Crystal	Symmetry	Method	Remark	Total spin moment [μB/formula unit]
CaFe2O4-type NaScHfO4	-	r²SCAN	-	0.00
ScTi3N4	R-3m	r²SCAN	-	0.00
Li2RuH8	Cm	r2SCAN+rVV10	-	0.00
MoVSe4	Cmmm	WC	-	0.36
Zr2Co12AlSn11	P-6m2	PBE	-	0.00
Er2Pt9Ga3	I4/mmm	r²SCAN	4f moments left out	0.00
SmVO4	I41/amd	r²SCAN	4f moments left out	0.00
KSrBi2	C2/m	r²SCAN	-	0.00
Sr3SnCl8	I4/mmm	r2SCAN+rVV10	-	0.00
CoNiSi	F-43m	PBE	another spin order may be lower	1.38
Pt5CoSi2Ge	Pm	r²SCAN	another spin order may be lower	1.19
CePmN2	Fd-3m	r²SCAN	4f moments left out; the magnetic order is undecided	0.6
MnPdNi6	P-6m2	PBEsol	another spin order may be lower	7.58
Sr2Mn2O5	Ima2	r2SCAN+U	-	4.00
L12 Cu3Al	-	revTPSS	-	0.00
Li13Cr5O18	Cm	r2SCAN+U+rVV10	the magnetic order is undecided	7.00